With HSE06 + SOC, we obtain for BaCu4S3 (space group Cmcm) an intrinsic conductivity per unit relaxation time (σ/τ) at T = 600 K of 0.00070 ×10¹⁸ per Ω m s and an intrinsic conductivity per unit relaxation time (σ/τ) at T = 900 K of 0.022 ×10¹⁸ per Ω m s.